Calculated properties

O6PdPtSe2 (P-1, no. 2), -3% uniaxial strain along [001]; r²SCAN+rVV10; hole effective mass (harmonic mean over directions): 1.932 m₀
ordered MgAs0.75P1.25 (P1, no. 1); TASK; hole effective mass (harmonic mean over directions): 1.083 m₀
Cd2PbSe4Zn (Cm, no. 8); PBEsol; hole effective mass (harmonic mean over directions): 0.636 m₀; energy relative to the Pm ordering with 62% unlike pairs: -6.788 meV per atom
Cu4Zn2Si2Se5S3 (P1); PBEsol; hole effective mass (harmonic mean over directions): 0.405 m₀; GH: 32.70 GPa; Young's modulus (Voigt–Reuss–Hill average): 86.17 GPa; ω_max(Γ) of the simulation cell: 474.2 cm^-1; ΔE_mix vs. Pmn21 Cu2ZnSiS4 and Pmn21 Cu2ZnSiSe4: 1.470 meV per atom; Voigt-Reuss-Hill Poisson ratio ν_VRH: 0.318
NaSbOCl4 (C2/m); rVV10 (remark: doubtful); hole effective mass (harmonic mean over directions): 1.678 m₀
Al4As4B3P3 (R3m, no. 160), +1.5% uniaxial strain along [0001], other dimensions held; PBEsol (remark: doubtful: the gap is so narrow that the bands may be inverted); hole effective mass (harmonic mean over directions): 0.273 m₀
InLuO8V2 (I-4m2, no. 119); HSE06; hole effective mass (harmonic mean over directions): 4.213 m₀; ω_max(Γ) of the simulation cell: 959.4 cm^-1
ordered Hf0.5Ti0.5O2 (Pm, no. 6), on the lattice of HfZrO4; PBEsol; hole effective mass (harmonic mean over directions): 1.201 m₀